First-principles data

MgBaO₂ (P4/nmm, #129)
functional: MS2
average volume per atom: 15.0 Å^3/atom

PbFeP2O7 (P21/c)
functional: r2SCAN+U
mean vibrational wavenumber of the Pb sublattice: 69 cm⁻¹
mean vibrational wavenumber of the Fe sublattice: 198 cm⁻¹
mean vibrational wavenumber of the P sublattice: 634 cm⁻¹
mean vibrational wavenumber of the O sublattice: 502 cm⁻¹

In₈IrSr₂ (P4/mmm, #123)
functional: r²SCAN
occupation n_5d per Ir atom: 8.2
normalized first moment of the occupied Ir 5d projected density of states about EF: -2.42 eV
occupation n_5s per In atom: 1.3
normalized first moment of the occupied In 5s projected density of states about EF: -5.23 eV
occupation n_5p per In atom: 2.1
normalized first moment of the occupied In 5p projected density of states about EF: -2.68 eV

tetragonal V₈N (110)/brownmillerite Ba₂In₂O₅ (100) stack
functional: r2SCAN+rVV10
shortest interatomic distance across the interface: 1.79 Å
interface dipole potential: 0.58 eV